When C3H8AgN5O2 (space group P21, No. 4) is calculated with r²SCAN+rVV10, the field gradient Vzz (Ag) is -24.8 ×10²¹ V/m² and the field gradient's asymmetry (Ag) is 0.28.
We ran r2SCAN meta-GGA on Ag3GeSe2S2 (space group C2, No. 5) and found that its field gradient Vzz (Ge) is -0.59 ×10²¹ V/m², its field gradient's asymmetry (Ge) is 0.89, its quadrupole coupling size (Ge) is 2.78 MHz, its highest NQR line (Ge) is 0.431 MHz, its field gradient Vzz (Se) is 26.7 ×10²¹ V/m² and its field gradient's asymmetry (Se) is 0.12.